[DFT (r2SCAN)] Ag2Mg2TeO6 (C2/m, No. 12): K/G = 2.79, longitudinal speed of sound = 4.83 km/s, v_t = 2.38 km/s, average elastic wave velocity v_m = 2.67 km/s, Debye temperature = 332 K, κ_L,min = 0.93 W/mK